Simulation summary

Rb3Ga(IO3)6 in No. 2 was studied in r²SCAN, where its energy above the ground-state hull equals 2 meV atom⁻¹, its atomization energy per atom equals 3.10 eV per atom, its ρ_calc equals 4.80 g/cm3 and its ΔEf with SOC equals -0.812 eV per atom.

LaMgFeSnO6 in No. 7 was studied in r²SCAN+U, where its energy above the ground-state hull equals 133 meV atom⁻¹, its ρ_calc equals 6.08 g/cm3 and its ΔEf with SOC equals -2.508 eV per atom.